First-principles data

PbCd3Se2Te2 (Pmm2)
functional: PET-OMat-S (machine-learned potential)
conventional cell volume (8 atoms): 285.7 Å³

Nb6PtSn (Pm-3)
functional: r²SCAN
conventional cell volume: 143.4 Å³
number of formula units Z: 1
volume per atom: 17.93 Å³

PSI2Cl (Pnma)
functional: r2SCAN+D4
conventional cell volume: 723.4 Å³
number of atoms in the cell: 20

Ca4PdAg3 (Pmm2)
functional: r²SCAN
conventional cell volume: 207.1 Å³
number of formula units Z: 1
volume per atom: 25.89 Å³

V6O13 (C2/m)
functional: r²SCAN
conventional cell volume (38 atoms): 431.7 Å³

Ti4C2SbAs (P-6m2)
functional: MS-PBEl
conventional cell volume (Z = 1): 112.7 Å³

Fr2KBiH2F4 (I4/mmm)
functional: r2SCAN+D3(BJ)
conventional cell volume (Z = 2): 441.3 Å³

HfTa4C5 (I4/m)
functional: PET-OMAD-S (machine-learned potential)
conventional cell volume (20 atoms): 223.0 Å³

Sc5Pd4Al (P4/mmm)
functional: GGA-PBEsol
conventional cell volume (Z = 1): 177.6 Å³
volume per atom: 17.76 Å³

Ca2SrTi3O9 (Amm2)
functional: GGA-PBEsol
conventional cell volume (Z = 2): 347.0 Å³

PbHfO3 (P21/m)
functional: PET-OMat-S (machine-learned potential)
conventional cell volume (10 atoms): 153.9 Å³

RhPtNi2Cu4 (Fmm2)
functional: r²SCAN
conventional cell volume: 388.8 Å³
number of formula units Z: 4

Li3PO4 (P-43m)
functional: HSE
conventional cell volume (8 atoms): 122.7 Å³

KNa4I4Cl (I4/m)
functional: r2SCAN+rVV10
conventional cell volume: 650.6 Å³
number of formula units Z: 2
volume per atom: 32.53 Å³

Cs2CaSnO4 (P2/c)
functional: r²SCAN
conventional cell volume (Z = 2): 279.8 Å³

Sc3B (Pmmm)
functional: r²SCAN
conventional cell volume: 310.2 Å³
number of atoms in the cell: 16
volume per atom: 19.39 Å³

SeO2 (P21)
functional: r2SCAN+rVV10
conventional cell volume (6 atoms): 88.80 Å³
volume per atom: 14.80 Å³

CaPdGaGe (R3m)
functional: r2SCAN+D3(BJ)-ATM
conventional cell volume (hexagonal axes, Z = 3): 247.6 Å³
volume per atom: 20.63 Å³

InAl2P2As (Imm2)
functional: r2SCANh
conventional cell volume: 273.6 Å³
number of atoms in the cell: 12

SrAlGa4 (P6/mmm)
functional: r²SCAN
conventional cell volume: 122.7 Å³
number of atoms in the cell: 6

ZnF2 (Fm-3m)
functional: revPBE
conventional cell volume (Z = 4): 132.9 Å³
volume per atom: 11.07 Å³

tetragonal PdS
functional: vdW-DF-cx
conventional cell volume (16 atoms): 273.0 Å³

ThIr5 (P6/mmm)
functional: r2SCAN+SOC
conventional cell volume: 105.7 Å³
number of atoms in the cell: 6

AgNO3 (R3m)
functional: GGA-PBE
conventional cell volume (hexagonal axes, 15 atoms): 200.4 Å³

LaYRu4Si4 (P4mm)
functional: r²SCAN
conventional cell volume (Z = 1): 171.0 Å³

Fe2Co (C2/m)
functional: HSE12s
conventional cell volume: 74.64 Å³
number of formula units Z: 2

Ir5Ni2Si2Ge2 (P3m1)
functional: MACE-MPA-0 (machine-learned potential)
conventional cell volume (Z = 1): 154.8 Å³

TiN
functional: GGA-PBE
conventional cell volume (8 atoms): 76.59 Å³
volume per atom: 9.574 Å³

CaMg5Se6 (P31m)
functional: PET-MAD-S 1.6 (machine-learned potential)
conventional cell volume: 331.8 Å³
number of atoms in the cell: 12

TiIrHgAl (F-43m)
functional: PET-MAD-S 1.6 (machine-learned potential)
conventional cell volume (Z = 4): 255.5 Å³

ordered In0.75Ga0.25N (R3m)
functional: WC
conventional cell volume (hexagonal axes, 24 atoms): 355.1 Å³

CuBiS2 (R-3m)
functional: r²SCAN
conventional cell volume (hexagonal axes): 325.9 Å³
number of formula units Z: 3